Computed values

Compound; Symmetry; Functional; Result
Au3POSe3; Cm; PBEsol; "volume of the conventional unit cell (16 atoms) 388.4 Å³; volume per atom 24.27 Å³"
elemental silver; Fm-3m; PBEsol; "volume of the conventional unit cell 66.56 Å³; number of atoms in the cell 4; volume per atom 16.64 Å³"
InSn3; Fm-3m; MACE-MPA-0 (machine-learned potential); "volume of the conventional unit cell 439.2 Å³; number of formula units Z 4"
Ba2CaAs2; Cmc2_1; PET-MAD-S 1.6 (machine-learned potential); "volume of the conventional unit cell 721.7 Å³; number of formula units Z 4"
W2MoSnS8; P-6m2; rev-vdW-DF2; "volume of the conventional unit cell 227.7 Å³; number of atoms in the cell 12"
Al3RhGa2; Immm; PBEsol; volume of the conventional unit cell (12 atoms) 190.0 Å³
CaMg2Se3; P-3m1; PET-OMat-S+D3(BJ) (machine-learned potential); "volume of the conventional unit cell 129.9 Å³; number of atoms in the cell 6"
K2LuAgI6; Fm-3m; PET-OMat-S (machine-learned potential); "volume of the conventional unit cell 1728 Å³; number of formula units Z 4; volume per atom 43.21 Å³"
Cd2SnGeP4; I-4; HSE06; "volume of the conventional unit cell 383.5 Å³; number of formula units Z 2"
Zr4CN3; C2/m; PET-OMat-S (machine-learned potential); "volume of the conventional unit cell 198.0 Å³; number of formula units Z 2"
Ca2Tl8Pb; P4/mmm; r²SCAN; volume of the conventional unit cell (Z = 1) 329.1 Å³
CoNi2Cu2; I4/mmm; EAM (force field); volume of the conventional unit cell (10 atoms) 113.3 Å³
La2BeNiO5; Imma; r2SCAN+U; "volume of the conventional unit cell 432.0 Å³; number of atoms in the cell 36"
Y2O2S; P63/mmc; r²SCAN; volume of the conventional unit cell (Z = 2) 165.1 Å³
CaHg2O3; Cmcm; r²SCAN; volume of the conventional unit cell (24 atoms) 397.7 Å³
ZnCuSi; F-43m; LDA; "volume of the conventional unit cell 172.7 Å³; number of formula units Z 4"
Hg3In2Se6; R3; r2SCAN+rVV10; volume of the conventional unit cell (hexagonal axes, Z = 3) 953.0 Å³
lanthanum yttriate; Pmn2_1; HSE06; "volume of the conventional unit cell 285.3 Å³; number of atoms in the cell 20"
HfZr2TiO8; I-4; PET-OMat-S (machine-learned potential); "volume of the conventional unit cell 269.6 Å³; number of formula units Z 2"
CaAg2Ge2; I4/mmm; r²SCAN; volume of the conventional unit cell (10 atoms) 203.6 Å³
Mg4ZrZn5; P4/mmm; PBEsol; volume of the conventional unit cell (Z = 1) 172.1 Å³
V13O16; Fmm2; SCAN; "volume of the conventional unit cell 1154 Å³; number of atoms in the cell 116"
LiAuH2; R-3m; mBEEF; "volume of the conventional unit cell (hexagonal axes, 12 atoms) 127.3 Å³; volume per atom 10.61 Å³"
Sr2DyMoO6; P2_1/c; r2SCAN+U; "volume of the conventional unit cell 278.4 Å³; number of formula units Z 2"